Computed values

Compound	Space group	Method	Result
BrMoS	F-43m	r²SCAN	constant-volume heat capacity at 50 K 15.6 J/(mol K); constant-volume heat capacity at 100 K 36.9 J/(mol K); constant-volume heat capacity at 200 K 58.2 J/(mol K); constant-volume heat capacity at 298 K 66.0 J/(mol K); constant-volume heat capacity at 600 K 72.3 J/(mol K); constant-volume heat capacity at 1000 K 73.8 J/(mol K)
C4NbScZr2	Imma	PBEsol+DMFT	Sommerfeld parameter γ 3.056 mJ/(mol K²)